CuCr4GeS8 (F-43m) was studied in DFT (r2SCAN) (remark: metallic, and in good metals electrons carry most of the heat), where its bulk over shear modulus equals 2.35, its longitudinal sound speed equals 5.77 km/s, its transverse sound speed equals 3.01 km/s, its mean sound speed equals 3.36 km/s, its Debye temperature equals 383 K and its minimum lattice thermal conductivity equals 0.96 W/(m K).